DFT results

Calculations on InGaScAsS3 [Cm, monoclinic] with SCAN+rVV10 yield a volume of the unit cell of 360.8 Å³, a number of atoms in the cell of 14 and a volume per atom of 25.77 Å³. With DFT-PBE, we obtain for La3Si2F [P-4m2, tetragonal] a volume of the unit cell (Z = 1) of 166.0 Å³. With DFT-HSE06, we obtain for NiCuZnAl [Cmm2] a volume of the unit cell of 99.67 Å³ and a number of formula units Z of 2. Calculations on Zr3Sc3Sn2 [Fmmm, orthorhombic] with rMS-RPBEl yield a volume of the unit cell (32 atoms) of 720.6 Å³. With DFT-PBEsol, we obtain for Li2LuInO4 [I-4m2, tetragonal] (remark: doubtful) a volume of the unit cell (Z = 2) of 179.7 Å³. Calculations on In4Te2SeS [R3m, rhombohedral] with rev-vdW-DF2 yield a volume of the unit cell (hexagonal axes) of 783.1 Å³, a number of formula units Z of 3 and a volume per atom of 32.63 Å³. Calculations on WCuSi [C2/m, monoclinic] with DFT-r2SCAN yield a volume of the unit cell of 2056 Å³ and a number of atoms in the cell of 156. With DFT-r2SCAN, we obtain for BaLa9Al2N8 [P4mm, tetragonal] a volume of the unit cell of 417.4 Å³, a number of formula units Z of 1 and a volume per atom of 20.87 Å³. With EAM (force field), we obtain for WCo2Ni [I4/mmm] (remark: doubtful: it relaxed to a cell whose proportions differ from the given one's by over 8%) a volume of the unit cell of 96.67 Å³ and a number of formula units Z of 2. With r²SCANh, we obtain for NbRuBi [F-43m, cubic] a volume of the unit cell (12 atoms) of 244.5 Å³. With PET-OMat-S (machine-learned potential), we obtain for CuHf2As3 [P-4m2, tetragonal] a volume of the unit cell (Z = 1) of 110.0 Å³. With DFT (LDA), we obtain for fluorite-type Al2Cu [Fm-3m] a volume of the unit cell of 181.8 Å³ and a number of formula units Z of 4.